Computed values

Formula  Space group  Case  experiment  Functional  Remark  Static dielectric constant
lead(II) metavanadate (PbV2O6)  C2/m  -  -  r2SCAN and r2SCAN+rVV10  -  21.1
K2SF4Cl2  I4/m  -  -  DFT (PBEsol)  -  12.8
Sr3B2S6  C2/c  -  -  DFT (r2SCAN)  -  9.0
MgCdZn4O6  Pmm2  -  -  DFT (PBEsol)  doubtful  10.5
Ca3ZnO4  Pmn2_1  -  -  DFT (r2SCAN)  -  9.8
SrCaSi  Pnma  -  -  DFT (r2SCAN)  -  24.6
Ca2CdSeO6  R-3  -  -  DFT (r2SCAN)  -  17.4
Sr2AlO3H  I4mm  -  -  DFT (r2SCAN)  -  11.2
CaLaAgSeTe2  Cmcm  -  -  DFT (PBEsol)  doubtful  19.8
Rh4Bi4SeS3  R3  -  -  DFT (PBEsol)  doubtful  40.3
wurtzite InP  P63mc  -2.4% biaxial strain in the (11-20) plane  unstrained InP (F-43m): static permittivity = 12.5 (300 K, semi-insulating, microwave transmission interference)  DFT (PBEsol)  doubtful  13.5
olivine-type LiScSiO4  -  -  -  DFT (r2SCAN)  -  11.1
YAg2BiS4  P2/m  -  -  DFT (r2SCAN)  -  47.9
Cs6B2SO5  Pm  -  -  DFT (PBEsol)  -  6.0
Ti2Pt2InBi  I-42d  -  -  DFT (PBEsol)  doubtful  28.7
HgGeS  P3m1  -  -  r2SCAN and r2SCAN+rVV10  -  13.3
c-indium sesquioxide  -  -  -  DFT (r2SCAN)  -  10.5
LiBaF3  Pm-3m  -  static permittivity = 11.71 (cubic)  DFT (r2SCAN)  -  12.6
KCuZrS3  Cmcm  -  -  DFT (r2SCAN)  -  35.6
Cu2Mn3O8  C2/m  -  -  r2SCAN+U and HSE06  -  13.4
SrAlTaO5  C2/c  -  -  DFT (r2SCAN)  -  19.6
Be2Cd3STe4  Imm2  at 2 GPa  -  DFT (PBEsol)  doubtful  11.0
lead(II) tellurite (PbTeO3)  P4_1  -  -  DFT (r2SCAN)  -  23.8
SnSi4O9  C2  -  -  DFT (PBEsol)  -  15.3
RbCdInBr6  P312  -  -  DFT (PBEsol)  -  7.4
Mn2OF3  Imma  -  -  r2SCAN+U and HSE06  -  11.0
Li3TaO4  I-42m  on the lattice of Li3VO4  -  DFT (r2SCAN)  -  5.5
GeSbP  Pm  -  -  r2SCAN and r2SCAN+rVV10  -  17.3
Lu3ScSe3O4  Amm2  -  -  DFT (PBEsol)  doubtful: the k-mesh, or the interpolation on it, may be too coarse  54.0
Rb3NpO4(OH)2·3H2O  C2/c  -  -  DFT (r2SCAN)  -  7.3
SrBi2O6  P-31m  -  -  DFT (r2SCAN)  -  10.8
BaMgPH  P63mc  -  -  DFT (r2SCAN)  -  12.0